LDA gives SrPd$_{2}$Ga$_{2}$ (I4/mmm) (compare: mixture) a volume V calculated within the local density approximation (LDA) of 18.79 Å3/atom and a LDA formation energy of -0.731 eV per atom. r2SCAN gives (H$_{3}$O)PbI$_{3}$ (R3) a mean atomic volume of 29 Å3/atom. HSE06 predicts that caesium cadmium triiodide (CsCdI$_{3}$) (C2/m) has a calculated direct band gap of 4.07 eV, a mass density of 3.52 g/cm^3 and a formation energy ΔE$_{cp}$ relative to the most competing phases of 20 meV/atom. PBE gives Nb$_{4}$V$_{2}$Ge$_{5}$ (Ibam) a lattice parameter along the a axis of 8.017 angstrom, a cell length b of 16.96 angstrom and a c-axis lattice parameter of 5.139 angstrom. an optimally tuned hybrid (PBE-based, with a spin-orbit correction) predicts that Rb$_{2}$MoSe$_{4}$ (Pnma) has a calculated lowest direct band gap minus fundamental band gap from the optimally tuned hybrid of 0.00 eV. r2SCAN gives ZrNiAl-type ScRuSi a mass density of 6.28 g/cm^3, a formation energy ΔE$_{cp}$ relative to the most competing phases of -90 meV/atom, a cohesive energy (E$_{coh}$) of 5.96 eV per atom and a total density of states (TDOS) at E$_{F}$ of 0.21 per eV per atom. r2SCAN+U gives CoPO$_{4}$·H$_{2}$O (P-1) a calculated direct band gap of 1.27 eV. PBEsol+DMFT at 600 K, paramagnetic gives CaLa$_{3}$Ni$_{4}$O$_{12}$ (P-42m) (double counting: following, kelvin: 600) a band gap of the paramagnetic state from DMFT of 0.0 eV, a DMFT mass renormalization of 2.0, a γ$_{DMFT}$ per f.u. of 25.6 mJ/(mol K²), a largest long-time local moment (z component, paramagnetic DMFT) of 0.4 Bohr magnetons and a largest single-axis instantaneous local moment from dynamical mean-field theory of 1.29 Bohr magnetons. r2SCAN+rVV10 gives AgMgScI$_{6}$ (R3) (remark: or more) a maximum directional electron effective mass of 50 mₑ. PBEsol gives BaAlGeH (P3m1) a heat of formation of -0.6 eV per atom. r2SCAN gives YZrS2 (P4/mmm) a mass density of 5.22 g/cm^3, a cohesive energy (E$_{coh}$) of 5.80 eV per atom and a total density of states (TDOS) at E$_{F}$ of 0.603 per eV per atom. r2SCAN predicts that SrLu2Al2O7 (Ima2) has an optical dielectric constant of 3.16, a lowest zone-centre optical mode frequency of 22 cm⁻¹ and a maximum zone-center phonon frequency with LO-TO splitting of 892 cm⁻¹. HSE06@PBE predicts that BaAlSiH (P3m1) has a calculated direct gap E$_{g}$,dir of 1.737 eV. r2SCAN+rVV10 gives CaTeBrF (P4/nmm) a magnetization M of 0.0 μB per atom. r2SCAN gives YMnB$_{4}$ (Pbam) a mean atomic volume of 10 Å3/atom. r2SCAN predicts that CoMnN2 (Pna21) has a mass density of 5.65 g/cm^3, a formation energy ΔE$_{cp}$ relative to the most competing phases of 108 meV/atom, a cohesive energy (E$_{coh}$) of 4.57 eV per atom and a total density of states (TDOS) at E$_{F}$ of 0.31 per eV per atom. r2SCAN predicts that EuRh$_{2}$Cd$_{2}$ (I4/mmm) has a mass density of 9.12 g/cm^3, a cohesive energy (E$_{coh}$) of 3.30 eV per atom and a total density of states (TDOS) at E$_{F}$ of 1.04 per eV per atom. PBEsol gives the (10-11) face of dimolybdenum nitride (Mo$_{2}$N) (R-3m) (d$_{slab}$ = 12.3 Å) a calculated band gap E$_{g}$ of 0.0 eV. Experimentally, bulk Mo2N (phase not stated) has a band gap of 0 eV (a metal, no gap). PBEsol predicts that body-centered cubic molybdenum ((001) plane strained biaxially by +0.8%) has a 300 K lattice-scattering resistivity in the basal plane of 5.581 micro-ohm cm, a phonon-induced electrical resistivity in the c direction at 300 K of 5.527 micro-ohm cm, an EPC constant λ of 0.439 and a mean free path l$_{e}$ of conduction electrons at 300 K of 12.31 nm. In the lab, Mo (bcc, Im-3m) shows an electron–phonon coupling constant of 0.41 (by McMillan's formula, Coulomb pseudopotential taken as 0.13). In the lab, unstrained Mo (Im-3m) shows a resistivity of 5.4 μΩ cm (298 K) and a resistivity of 5.2 μΩ cm (bulk). r2SCAN predicts that RbNa$_{3}$SiO$_{4}$ (C2/c) has a heat of formation of -2.2 eV per atom. VASP (PBEsol) gives WSe$_{2}$:As ([As] = 10^18.5 cm⁻³, growth temperature 650 °C, anion share 0.3) a log10 of the hole concentration in cm⁻³ of 18.19, an acceptor transition level relative to the VBM of 0.0789 eV, a log₁₀ solid solubility (cm⁻³) of 19.00 and a chemical potential excess over saturation of -0.135 eV. HSEsol gives CsTlSn$_{2}$Se$_{6}$ (P1) a calculated direct band gap of 1.97 eV, a mass density of 5.42 g/cm^3 and a formation energy ΔE$_{cp}$ relative to the most competing phases of -3 meV/atom. r2SCAN gives caesium hydroxide (CsOH) (Pnma) a self-trapped hole level depth of 3.07 eV and a STH binding energy of 1.08 eV. HSE06 predicts that zinc-blende GaAs (F-43m) has a calculated maximum gap around the Fermi energy of 1.018 eV and a calculated E$_{gap}$ (HOMO-LUMO) of 1.018 eV. In the lab, it shows a band gap of 1.43 eV (sphalerite, at Γ). PBE gives Nb3S5 (P1) a mass density of 4.94 g/cm^3, a formation energy ΔE$_{cp}$ relative to the most competing phases of -13 meV/atom, a cohesive energy (E$_{coh}$) of 5.70 eV per atom and a total density of states (TDOS) at E$_{F}$ of 0.07 per eV per atom. G0W0 from r2SCAN, before the exciton gives KPH$_{2}$ (P2$_{1}$/m) a calculated fundamental gap from G0W0 without electron–hole interaction of 4.43 eV. PBE predicts that α-ferrous sulphate has a mass density of 3.47 g/cm^3 and a cohesive energy (E$_{coh}$) of 4.61 eV per atom. In the lab, it shows a density of 3.65 g/cm³ (α, CrVO4 type, powder, X-ray density). r2SCAN predicts that tetragonal Hf2NbWN2 (P4mm) has a mass density of 13.41 g/cm^3, a cohesive energy (E$_{coh}$) of 7.33 eV per atom and a total density of states (TDOS) at E$_{F}$ of 0.48 per eV per atom. r2SCAN predicts that BaMg$_{2}$Ag$_{4}$Si$_{2}$ (P4/mmm) has a mass density of 6.20 g/cm^3, a formation energy ΔE$_{cp}$ relative to the most competing phases of 31 meV/atom, a cohesive energy (E$_{coh}$) of 3.16 eV per atom and a total density of states (TDOS) at E$_{F}$ of 0.28 per eV per atom. HSE06 predicts that LiSn(CN$_{2}$)N (P3m1) has a calculated band gap E$_{g}$ of 0.9 eV. r2SCAN+U predicts that Li$_{2}$CuUO$_{4}$ (I-4m2) has a maximum local magnetic moment of 0.87 Bohr magnetons, a magnetization of 0.00 T and an energy by which FM order is favored over the best competing order of -1.6 meV per magnetic atom. r2SCAN with independent particles and HSE06's gap, at 589 nm gives KMoO$_{2}$(AsO$_{4}$) (Fddd) a birefringence at 589 nm (if below the direct band gap) of 0.138 and a n at 589 nm (for ħω < direct E$_{g}$) of 1.86.